DFT results

Li3BrICl [Cc]; r²SCAN; shortest distance from Li to its first shell of neighbours: 2.374 Å; longest distance from Li to its first shell of neighbours: 2.775 Å